Calculated properties

r²SCAN run on Sc4Ni3Rh (space group Pmmm, orthorhombic) finished: bulk modulus = 124 GPa
HSE06 + spin-orbit coupling run on Al2Se3 (space group Cc), holes finished: Seebeck coefficient at 900 K (doping 1e+18 per cm³) = 730 μV/K, Seebeck coefficient at 900 K (doping 1e+19 per cm³) = 531 μV/K, Seebeck coefficient at 900 K (doping 1e+20 per cm³) = 334 μV/K, Seebeck coefficient at 900 K (doping 1e+21 per cm³) = 141 μV/K
HSE06 run on BaScAu2 (space group P4/mmm) finished: volume = 24.7 Å³/atom
r2SCAN with hybrid band edges run on Ga2AsP–a-Tb0.9Hf0.1O1.55 interface (remark: a learned potential made the glass; this method failed its lab check; 4f levels left out) finished: electron barrier = 1.497 eV, hole barrier = 2.395 eV
r²SCAN run on TiNi12Ge3 (space group P4/mmm, tetragonal) finished: width of hyperbolic range = 0.00 eV, mean interband ε2 from 800 to 2500 nm = 59
r²SCAN run on Sr3Ir4Zn4 (space group I-43m, cubic) (remark: metallic, and in good metals electrons carry most of the heat) finished: bulk over shear modulus = 2.03, longitudinal sound speed = 4.10 km/s, transverse sound speed = 2.23 km/s, mean sound speed = 2.49 km/s, Debye temperature = 268 K, minimum lattice thermal conductivity = 0.62 W/(m K)
HSE06 run on La2O3 glass, Ag at an interstitial site, ⟨…⟩ over sites (remark: this method missed its lab check; a learned potential made the glass; often inside a band) finished: vertical level above valence band (charge +2 to +3) = -0.14 eV, vertical level below conduction band (charge +2 to +3) = 4.90 eV
r2SCAN+U run on Sr2CrPuO6 (space group P-1) finished: energy above hull = 5 meV/atom, density = 7.07 g/cm³, formation energy with spin-orbit coupling = -3.105 eV/atom
r²SCAN run on ScAlWO6 (space group P-31c, trigonal), absolute temperature 300 K finished: lattice thermal conductivity = 6.4 W/(m K), isotopically pure lattice thermal conductivity = 6.4 W/(m K), lattice thermal conductivity in 100 nm grains = 4.4 W/(m K), lattice thermal diffusivity = 2.3 mm²/s, isochoric heat capacity = 2.76 MJ/(m³ K), heat capacity weighted anharmonic linewidth percent of frequency = 2.2
r²SCAN run on ScAl3/3C-SiC(110) finished: interface energy = 1.64 J/m²
M08-HX run on Mg3Cd3S4Se2 (space group P3m1, trigonal), (0001) in-plane biaxial strain of -3% finished: calculated band gap = 4.40 eV
r²SCAN run on ZnTi4N2S (space group P-6m2, hexagonal) finished: quadrupole coupling size (N) = 0.049 MHz, highest NQR line (N) = 0.037 MHz, field gradient Vzz (S) = 3.57 ×10²¹ V/m², field gradient's asymmetry (S) = 0.00, quadrupole coupling size (S) = 5.99 MHz, highest NQR line (S) = 2.99 MHz